{"formula": "intermetallic LuCr6Ga6", "sg": "#191", "xc": "PBE", "cell volume (Z = 1) [Å³]": 191.0}
{"formula": "defect chalcopyrite HgIn2Se4", "xc": "revTPSS", "cell volume (Z = 2) [Å³]": 408.5, "volume per atom [Å³]": 29.18}
{"formula": "Hg4BeS4Se", "sg": "R3m", "xc": "PBEsol", "cell volume (hexagonal axes) [Å³]": 707.5, "number of formula units Z": 3}
{"formula": "Mg(OH)F", "sg": "#62", "xc": "PBE", "cell volume [Å³]": 151.2, "number of atoms in the cell": 16, "volume per atom [Å³]": 9.450}
{"formula": "Sn6NO", "sg": "#148", "xc": "PBEsol", "cell volume (hexagonal axes) [Å³]": 507.0, "number of formula units Z": 3, "volume per atom [Å³]": 21.13}
{"formula": "lanthanum scandium aluminum nitride LaSc2AlN4", "sg": "#47", "xc": "HSE06", "cell volume [Å³]": 99.23, "number of formula units Z": 1}
{"formula": "CdO", "sg": "Fm-3m", "xc": "optB88-vdW", "cell volume [Å³]": 107.8, "number of formula units Z": 4}
{"formula": "Gd2Mn3Sb4S12", "sg": "#2", "xc": "r2SCAN", "cell volume (21 atoms) [Å³]": 461.2}
{"formula": "cesium actinium lanthanum selenide Cs2AcLaSe4", "sg": "#10", "xc": "TM", "cell volume (Z = 1) [Å³]": 294.0, "volume per atom [Å³]": 36.74}
{"formula": "BiOBr", "sg": "Pnma", "xc": "r2SCAN", "cell volume (12 atoms) [Å³]": 269.3}
{"formula": "intermetallic Zr2PdAu", "sg": "#123", "xc": "PET-MAD-S 1.6 (machine-learned potential)", "cell volume [Å³]": 76.36, "number of atoms in the cell": 4}
{"formula": "intermetallic Ag6CdAl", "sg": "#123", "xc": "r2SCAN+SOC", "cell volume [Å³]": 138.2, "number of atoms in the cell": 8}